Calculated properties

With rev-vdW-DF2, we obtain for LiBS2 (I-42d, tetragonal) a cell volume per atom of 15 Å³ per atom.

Calculations on Cs8HBr4Cl3 (R-3m, rhombohedral) with r2SCAN+rVV10 yield an enthalpy of formation of -1.9 eV per atom.

Calculations on K2NaPbF6 (P21/c, monoclinic) with r2SCAN shifted to the HSE06 gap yield a theoretical onset–gap separation (E_onset − E_gap) of 0.24 eV, an E_onset (direct absorption, α = 10/μm) of 1.55 eV, a direct optical absorption coefficient α at λ = 589 nm of 0.00 per μm and an ideal PCE at 0.5 μm absorber thickness (direct transitions only) of 5.1 %.

Calculations on filled skutterudite SrFe4Sb12 with DFT (r2SCAN) yield an average phonon frequency of the Sr atoms of 95 cm⁻¹, an average phonon frequency of the Fe atoms of 227 cm⁻¹ and an average phonon frequency of the Sb atoms of 122 cm⁻¹.

With rev-vdW-DF2, we obtain for NbAs2Se2 (R-3m, rhombohedral) an enthalpy of formation of -0.5 eV per atom.

With r2SCAN with HSE06's shift, we obtain for melt-quenched amorphous Al2O3-MgO-SiO2 (molar ratio 25:38.7:36.2) (remark: a learned potential made the glass) a theoretical Tauc gap of 5.668 eV and a refractive index at 633 nm of 1.620.

With DFT (r2SCAN), we obtain for trigonal NaLiSO4 a square of the largest thickness-shear coupling factor k of 0.7 %, a highest e31,f under substrate clamping of 0.13 C m⁻² and a maximum harvesting FOM (e31,f)²/(ε_0ε_r) of 0.3 GPa.

With DFT (PBEsol), we obtain for Sr2CoRuFe2Si4 (C222, orthorhombic) a wavenumber of the lowest-lying optical phonon at the Brillouin zone centre (negative if imaginary) of 123.5 cm⁻¹.

Calculations on NiIrF6 (R-3) with r2SCAN+U yield a Curie temperature TC of 41 K, a mean-field transition temperature TMF of 53 K, a Curie–Weiss temperature of 48 K, a bandwidth of spin-wave excitations of 35 meV, a spin-wave stiffness of 52 meV Å² and a magnetic exchange stiffness (Aex) of 0.64 pJ/m.

Calculations on TeO2 on GaS with r2SCAN+rVV10 with HSE06 band edges (remark: this method failed a lab check: barrier for holes) yield an Ev(GaS) - Ev(TeO2) of -0.220 eV.

Calculations on CaCrSi2O6 (C2/c, monoclinic) with r2SCAN+U yield a Neel temperature of 23 K, a mean-field transition temperature TMF of 95 K, a Curie–Weiss temperature of -92 K, a bandwidth of spin-wave excitations of 12 meV, a maximum magnon velocity of 4.7 km s⁻¹ and a minimum magnon velocity v_min of 1.5 km s⁻¹.

With r2SCAN+rVV10, we obtain for a cubic scandium monosulfide (100)/hexagonal beryllium oxide (10-10) junction a shortest nearest-neighbour distance across the interface of 2.39 angstrom and an interface dipole Δ of -0.0369 eV.

Calculations on an orthorhombic scandium(III) telluride (001)/tetragonal AlInP2(100) [zincblende (110)] junction with r2SCAN+rVV10 yield an ideal work of separation (W_sep) of 1.19 J/m², a shortest nearest-neighbour distance across the interface of 2.65 angstrom and an interface dipole Δ of -0.356 eV.

With DFT (r2SCAN), we obtain for Cs2FeSe2O6 (R-3m, rhombohedral) a wavenumber of the lowest-lying optical phonon at the Brillouin zone centre (negative if imaginary) of -590.8 cm⁻¹.

With DFT (r2SCAN), we obtain for NaInO2 (R-3m, rhombohedral) a Fröhlich αe of 1.41, an Eb of the large electron polaron of 93.5 meV, a mp* (large electron polaron) of 0.391 m0, a dimensionless Fröhlich parameter α (holes) of 4.84, a Fröhlich polaron binding energy for holes of 338.2 meV and a Fröhlich polaron mass for holes of 16.214 m0.

Calculations on Y2NiZnSi2 (P-6m2) (spin-orbit: if heavy) with phonons alone in r2SCAN, at 300 K yield a resistivity due to electron-phonon scattering at 300 K of 47.24 uOhm cm and an electron MFP at 300 K (r²SCAN, incl. SOC correction if any) of 4.0 nm.

With r2SCAN-L, we obtain for LuScSi (I4/mmm, tetragonal) an electronic DOS in a window of about ±0.2 eV centered on the Fermi energy of 1.083 states/eV per atom.

With DFT (r2SCAN), we obtain for BaNi2Ge2 (Pnma, orthorhombic) (remark: metallic, and in good metals electrons carry most of the heat) a bulk-to-shear modulus ratio of 1.84, a speed of sound (longitudinal) of 4.16 km s⁻¹, a shear wave velocity of 2.34 km s⁻¹, an average speed of sound of 2.60 km s⁻¹, a Debye temperature TD of 283 K and a minimum lattice thermal conductivity κ_min of 0.66 W/(m K).

With HSE06 with spin–orbit coupling, we obtain for electron carriers in Ag2Al2Te3S (C2, monoclinic) a Seebeck coefficient (1e+18 cm⁻³ doping, 300 K) of -279 uV/K, a Seebeck coefficient (1e+19 cm⁻³ doping, 300 K) of -111 uV/K and a Seebeck coefficient (1e+20 cm⁻³ doping, 300 K) of -30 uV/K.

Calculations on p-type carriers in Y4C7 (P21/c, monoclinic) with r2SCAN with spin–orbit coupling (remark: The undoped crystal's own electrons and holes change the coefficient by 10 μV/K or more up to 10¹⁹ per cm³ at 900 K, and the second set's often at heavier doping and lower temperature too. Those values hang on the gap, and on giving electrons and holes the same relaxation time. r2SCAN usually makes a gap too narrow. HSE06 gives these bands a gap of 1.19 eV) yield a Seebeck coefficient (1e+18 cm⁻³ doping, 600 K) of 610 uV/K, a Seebeck coefficient (1e+19 cm⁻³ doping, 600 K) of 417 uV/K, a Seebeck coefficient (1e+20 cm⁻³ doping, 600 K) of 234 uV/K and a Seebeck coefficient (1e+21 cm⁻³ doping, 600 K) of 98 uV/K.

Calculations on CuPCl (R-3m, rhombohedral) with r2SCAN+rVV10 yield an E above hull of 0.0 meV/atom, a cohesive energy (E_coh) of 3.50 eV per atom and a ρ_calc of 3.88 g/cm3.

Calculations on a-Zr54Ni46 with DFT (r2SCAN) (remark: a learned potential made the glass) yield a harmonic lattice specific heat CV at 100 K of 0.224 J g⁻¹ K⁻¹, a harmonic lattice specific heat CV at 150 K of 0.273 J g⁻¹ K⁻¹, a harmonic lattice specific heat CV at 200 K of 0.294 J g⁻¹ K⁻¹, a harmonic lattice specific heat CV at 250 K of 0.305 J g⁻¹ K⁻¹, a harmonic lattice specific heat CV at 300 K of 0.312 J g⁻¹ K⁻¹ and a harmonic lattice specific heat CV at 400 K of 0.318 J g⁻¹ K⁻¹.

Calculations on V on Ge's site in GeSi3O8 (P3221) with r2SCAN with HSE06 band edges yield an emission linewidth at 300 K for electron capture by the +1 charge state of 0.85 eV.

Calculations on Hf2MnCu (P4/mmm, tetragonal) with DFT (r2SCAN) yield a principal EFG component Vzz at the Hf site of -0.06 ×10²¹ V/m², a Hf-site field-gradient asymmetry parameter of 0.00, an abs(CQ) for Hf of 5.02 MHz, a position of the highest-frequency peak in the hafnium NQR spectrum of 1.08 MHz, a principal EFG component Vzz at the Mn site of -0.40 ×10²¹ V/m² and a Mn-site field-gradient asymmetry parameter of 0.00.